Computed values

When Fe2IrAl3 in P4/mmm is calculated with PBEsol+DMFT, the electronic heat capacity coefficient γ is 28.494 mJ/(mol K²).
When tetragonal NiCu (001) in #141 (5.2 Å film) is calculated with PBEsol+DMFT, the electronic heat capacity coefficient γ is 39.78 mJ/(mol K²).
We ran PBEsol+DMFT on tetragonal NbCo4Al3 in #139 and found that its electronic heat capacity coefficient γ is 37.728 mJ/(mol K²).
We ran PBEsol+DMFT on orthorhombic RhIrAl in #69 and found that its electronic heat capacity coefficient γ is 4.113 mJ/(mol K²).